Task: estimate the PBEsol result for MnRhCoGa (space group F-43m).
Answer: unit cell volume 197.2 Å³, number of formula units Z 4 and volume per atom 12.33 Å³

Task: estimate the r2SCAN result for AlGaTi (space group I4₁/amd).
Answer: unit cell volume 373.7 Å³ and number of formula units Z 8